First-principles data

Compound	Space group	Case	Method	Remark	Result	measured
β-Ga₁.₇₅In₀.₂₅O₃/β-Ga₂O₃ interface on β-Ga₂O₃(2̄01)	-	-	a dielectric-dependent hybrid + spin-orbit coupling	-	conduction-band offset (β-Ga2O3 minus β-Ga1.75In0.25O3) 0.035 eV; computed Eg(β-Ga1.75In0.25O3) 4.871 eV; computed Eg(β-Ga₂O₃) 5.050 eV	-
Mo2Rh5Pt5	C2/m	-	DFT (r2SCAN)	-	C44 182 GPa; C55 154 GPa; C66 160 GPa; C15 -0.8 GPa; C25 -2.1 GPa; C35 -0.4 GPa	-
Ca3CuIrO6	C2/c	-	r2SCAN shifted to the HSE06 gap	-	computed absorption threshold measured from the band-gap energy 0.02 eV; direct absorption edge (α = 10 μm⁻¹) 1.75 eV; direct absorption coefficient at 589 nm 25 per μm; theoretical maximum power conversion efficiency of a 0.5 μm thick solar cell from direct absorption 29.9 %	-
ML WSe₂ in contact with 1T-TaS₂	-	-	r2SCAN+rVV10	-	ideal work of separation (unrelaxed) 0.353 J/m²; vertical distance between the monolayer and the surface 3.198 Å; WF of the contact 5.200 eV; VL shift on addition of the two-dimensional layer -0.193 eV	-
monoclinic Ni₂Ir intermetallic	C2/m	-	DFT (r2SCAN)	-	magnetic moment 0.71 μB/atom	-
tetragonal zirconium cobalt nickel antimonide Zr₂CoNiSb₂	P4̄m2	-	DFT (PBEsol)	without LO-TO splitting	highest Γ-point phonon frequency 233 cm^-1	-
orthorhombic strontium zirconium oxide SrZrO₃	Imma	conduction-band electrons	r2SCAN + spin-orbit coupling	-	highest power factor normalised by the relaxation time at 300 K 9.4 ×10¹⁰ W/(m K² s); highest power factor normalised by the relaxation time at 600 K 34 ×10¹⁰ W/(m K² s); highest power factor normalised by the relaxation time at 900 K 66 ×10¹⁰ W/(m K² s)	-
tetragonal radium cerium manganese sulfide RaCe₂MnS₅	I4/mcm	-	DFT (r2SCAN)	-	cerium 5d occupation number per atom 1.8; cerium 4f occupation number per atom 1.2; cerium 4f band centre (filled states only, valence band top at zero) -0.33 eV; manganese 3d occupation number per atom 5.3; manganese 3d band centre (filled states only, valence band top at zero) -3.40 eV; sulfur 3p occupation number per atom 4.9	-
tetragonal Y₄RuIr₃ intermetallic	P4/mmm	-	DFT (r2SCAN)	-	Y–Ru nearest-neighbor distance 2.94 Å; Y–Ir nearest-neighbor distance 2.95 Å	-
monoclinic Zr₇TaHg₈ intermetallic	C2/m	far pair	DFT (r2SCAN)	-	D(E) averaged from about 0.4 eV below to about 0.4 eV above EF 0.844 states/eV per atom	-
Fe2CoMn3Ni2	R3m	-	DFT (r2SCAN)	doubtful	heat of formation 0.10 eV atom⁻¹	-
rhombohedral zinc tin arsenide ZnSnAs₂	R3m	conduction-band electrons	HSE06 + spin-orbit coupling	-	highest power factor normalised by the relaxation time at 300 K 8.4 ×10¹⁰ W/(m K² s); highest power factor normalised by the relaxation time at 600 K 26 ×10¹⁰ W/(m K² s); highest power factor normalised by the relaxation time at 900 K 49 ×10¹⁰ W/(m K² s)	-
C4H8Br2CdO4Pb2	P-1	-	r2SCAN+rVV10	-	band-gap shift per unit pressure -50.0 meV/GPa; computed dE_g/d ln V 0.89 eV; computed hydrostatic deformation potential of the lowest direct gap (dE/d ln V) 0.64 eV; bulk modulus 17.9 GPa	-
monoclinic La₄CoAu₂ intermetallic	C2/m	-	DFT (r2SCAN)	-	reflectivity (450 nm) 53 %; reflectivity (550 nm) 55 %; reflectivity (633 nm) 58 %; reflectivity (650 nm) 59 %	-
orthorhombic SrCo₂In₅ intermetallic	Immm	-	DFT (r2SCAN)	-	C11 91.2 GPa; C12 39.1 GPa; C13 29.1 GPa; C22 105 GPa; C23 42.6 GPa; C33 95.7 GPa	-
SrCu3Au2	P6/mmm	-	DFT (r2SCAN)	-	ħω_p 5.97 eV; rms electron group velocity at EF 8.34 ×10⁵ m/s; electrical resistivity times electron MFP 12.6 ×10⁻¹⁶ Ω m²; minimum unscreened plasma frequency 4.93 eV; maximum Drude plasma frequency 7.64 eV; resistivity × MFP along the best axis 8.15 ×10⁻¹⁶ Ω m²	-
monoclinic La₂Ni₃Zn₂ intermetallic	C2/m	-	DFT (r2SCAN)	-	absorptive part of the interband relative permittivity at 3 eV 12; absorptive part of the interband relative permittivity at 5 eV 5.4	-
orthorhombic PtSi(011)/tetragonal PrOCl(001) Schottky contact	-	-	r2SCAN+rVV10 with HSE06 band edges	this method failed a lab check: a barrier's change between two metals on one substrate; 4f levels left out	electron injection barrier 2.44 eV; hole injection barrier 3.45 eV	-
wurtzite BeO	P6₃mc	at 300 K	DFT (r2SCAN)	-	median mean free path Λ of thermal energy carriers 100 nm; median group speed of heat-conducting phonon modes 6.7 km/s; thermal-conductivity-weighted median phonon lifetime 15 ps	-
Bi2Te3-type In₂Te₃	-	+1.5% uniaxial strain along [11-20]	HSE06+D3(BJ)	-	computed band gap 0.00 eV	unstrained In2Te3 (α, F-43m): band gap 1.2 eV (0 K)
rhombohedral Sb₂Te₂S	R3̄m	(011̄11) surface, outermost layer Te, subsurface Sb, from the bulk band edges	hybrid DFT (HSE06)	-	E_vac − E_VBM 4.61 eV	-
orthorhombic bismuth aluminum selenide Bi₃AlSe₆	Cmc2₁	-	r2SCAN+rVV10	-	average Bader volume of Bi 23.9 Å^3; average Bader volume of Al 6.5 Å^3; average Bader volume of Se 33.1 Å^3	-
monoclinic dysprosium holmium indium telluride Dy₂HoIn₃Te₆	C2/m	-	hybrid DFT (HSE06)	4f levels left out	computed Eg^dir 0.89 eV	-
monoclinic NaLa₂TaSO₅	Pc	-	DFT (r2SCAN)	doubtful	reciprocal of the direction-averaged inverse hole effective mass 1.995 m0	-
SrMg2Se3	Immm	-	PET-MAD-S 1.6 (machine-learned potential)	-	min. optical phonon freq. at Γ (imag. as negative) -69.68 cm^-1	-
C11H7ClN4O	P-1	-	r2SCAN+rVV10	-	electron effective mass m* 6.40 m0	-
α-quartz GeO₂	P3₁21	pair made of silicon at the germanium position and hydrogen at an interstitial site	hybrid DFT (HSE06)	the host may rearrange around Si_Ge–H_i(-1)	net spin magnetic moment ms at defect charge -1 0 μB	-
tetragonal TiTa₂W intermetallic	P4/mmm	-	AM05	-	D(E) averaged from about 0.2 eV below to about 0.2 eV above EF 1.428 states/eV per atom; mean carrier speed at the Fermi energy 3.970 10⁵ m/s	-
Pm-3m Sr3SnO(111) on R-3m YOF(0001)	-	-	r2SCAN+rVV10	this method failed a lab check: work of separation	interface separation energy 1.03 J/m²	-
rhombohedral Sc₄Mg₃In intermetallic	R3̄m	-	DFT (r2SCAN)	-	L* 79; CIE 1976 a* coordinate -2; b* value 2; metric chroma C*ab 3	-
monoclinic Mo₂SbSe₂	P2₁/m	-	DFT (r2SCAN)	-	average Bader volume of Mo 15.1 Å^3; average Bader volume of Sb 26.1 Å^3; average Bader volume of Se 22.7 Å^3	-
trigonal silver gallium chromium oxide Ag₂GaCrO₄	P3̄m1	-	r2SCAN+U	-	distance to the convex hull 0.0 meV atom⁻¹; density 6.96 g/cm^3	-